DFT results

| compound | space group | functional | result |
|---|---|---|---|
| hexagonal Mo3WSe8 | P-6m2, no. 187 | r²SCAN+rVV10 | conventional cell volume 247.8 Å³; number of formula units Z 1; volume per atom 20.65 Å³ |
| C2Si | Imm2 | PET-OMAD-S (machine-learned potential) | conventional cell volume 104.6 Å³; number of formula units Z 4 |